CsSn2AsBr2 (P-6m2) | r²SCAN | unit cell volume: 202.7 Å³ | number of atoms in the cell: 6
MgGeN2 (I-42d) | PBEsol | unit cell volume (Z = 4): 188.1 Å³